{"formula": "double perovskite Ca2CoTeO6", "xc": "r2SCAN+U", "shear modulus [GPa]": 67.5, "Young's modulus [GPa]": 176, "Poisson ratio": 0.30, "density [g/cm³]": 5.11, "hydrostatic bulk modulus [GPa]": 147, "universal anisotropy index": 0.18}
{"formula": "PtCuGa", "sg": "No. 156", "xc": "DFT-r2SCAN", "shear modulus [GPa]": 39.2, "Young's modulus [GPa]": 108, "Poisson ratio": 0.37, "density [g/cm³]": 13.1, "hydrostatic bulk modulus [GPa]": 137, "universal anisotropy index": 11}